Simulation summary

## orthorhombic NbTe$_3$ (Cmcm)
Eliashberg theory (on r²SCAN's linear response, with PBEsol's spin-orbit correction) results
Sommerfeld coefficient γ in r2SCAN, with any correction for spin-orbit coupling: 5.96 mJ/(mol K²)
superconducting temperature by anisotropic Eliashberg theory in r2SCAN, with any correction for spin-orbit coupling: 0.7 K
electron-phonon coupling λ in r2SCAN, with any correction for spin-orbit coupling: 0.48
superconducting temperature by isotropic Eliashberg theory in r2SCAN, with any correction for spin-orbit coupling: 0.6 K
London penetration depth without defects in r2SCAN, with any correction for spin-orbit coupling: 85 nm
coherence length without defects in r2SCAN, with any correction for spin-orbit coupling: 654 nm

## ZnSnAs$_2$(110) on InGaAs$_2$(100) [zincblende (110)]
r²SCAN+rVV10 with dielectric-dependent hybrid r²SCAN band edges results
remark: not checked against measurements
valence offset (film less substrate): 0.02 eV
conduction offset (film less substrate): 0.06 eV

## trigonal InGaTe (P3m1)
DFT-LDA results
formation energy: -0.16 eV per atom

## orthorhombic Rb$_2$KGaAs$_2$ (Ibam)
r²SCAN+rVV10 results
energy above hull: 0.0 meV/atom
cohesive energy: 2.55 eV/atom
density: 3.70 g/cm³

## tetragonal ScNb$_2$Pt$_9$ (P4/mmm)
DFT (r2SCAN) results
quadrupole coupling size (Nb): 13.2 MHz
highest NQR line (Nb): 2.20 MHz

## monoclinic GdCrOS$_2$ (C2/m)
DFT (r2SCAN) results
mean Bader charge (Gd): 2.05 e
mean Bader charge (Cr): 1.48 e
mean Bader charge (O): -1.33 e
mean Bader charge (S): -1.11 e

## monoclinic potassium tetrafluoromanganate(III) (P2$_1$/c)
r²SCAN+U results
magnetic moment: 0.67 μB per atom

## Ti$_2$InC MAX phase
DFT (r2SCAN) results
phonon-limited resistivity at 300 K along the best direction in r2SCAN: 8.65 μΩ cm
ratio of the highest to the lowest resistivity by direction in r2SCAN: 4.91
phonon-limited resistivity at 77 K by Ziman's formula in r2SCAN: 1.03 μΩ cm
rise of the phonon-limited resistivity with temperature at 300 K in r2SCAN: 0.431 % per K
Drude lifetime of the electrons at 300 K in r2SCAN: 31.7 fs
plasma energy in r2SCAN: 3.62 eV

## orthorhombic Al$_2$Se$_2$S (Imm2)
r²SCAN+rVV10 results
rms displacement at 298 K (Al, a): 0.100 Å
rms displacement at 298 K (Al, b): 0.100 Å
rms displacement at 298 K (Al, c): 0.104 Å
rms displacement at 298 K (Se, a): 0.094 Å
rms displacement at 298 K (Se, b): 0.101 Å
rms displacement at 298 K (Se, c): 0.101 Å

## trigonal YAu$_2$ZnGa$_2$ (P$\bar{3}$m1)
DFT (r2SCAN) results
interband ε2 (3 eV): 15
interband ε2 (5 eV): 6.7

## rock-salt strontium monoselenide, H interstitial, in the growth that favours it most
r²SCAN+rVV10 with HSE06 band edges results
formation energy with Fermi level at valence band top (charge +1): 0.54 eV
formation energy with Fermi level at valence band top (charge 0): 2.56 eV
formation energy with Fermi level at valence band top (charge -1): 3.95 eV

## orthorhombic La$_3$Ni$_3$Ge$_2$ (Cmcm)
DFT (r2SCAN) results
interband ε2 (0.5 eV): 61
interband ε2 (0.75 eV): 54
interband ε2 (1 eV): 32
interband ε2 (1.25 eV): 28
interband ε2 (1.5 eV): 22
interband ε2 (2 eV): 17

## orthorhombic ScTaCo$_2$Sb$_2$ (Pmn2$_1$)
HSE06 with spin–orbit coupling results
undoped conductivity over relaxation time (600 K): 6.5e-05 ×10¹⁸ per Ω m s
undoped conductivity over relaxation time (900 K): 0.0063 ×10¹⁸ per Ω m s

## Sr5Sn3 (Fmmm), As substituting for Sn (8-fold site), 1 in 12
PBEsol+D3(BJ) results
remark: doubtful: it includes the strain energy of another functional's geometry
substitution energy: -0.55 eV

## monoclinic holmium orthoniobate (C2/c)
a search for hops corrected in HSE06 (with a learned potential, which alone relaxed some or all structures) results
remark: here with no correction for the supercell's size
migration barrier for O by vacancies along the easiest path, by HSE06: 0.66 eV

## ZrNb2Mo (Immm)
DFT (r2SCAN) results
electrons per atom (filled shells, Zr 4d): 3.0
band centre from the Fermi level (filled shells, Zr 4d): -1.70 eV
electrons per atom (filled shells, Nb 4d): 4.2
band centre from the Fermi level (filled shells, Nb 4d): -1.70 eV
electrons per atom (filled shells, Mo 4d): 5.4
band centre from the Fermi level (filled shells, Mo 4d): -1.74 eV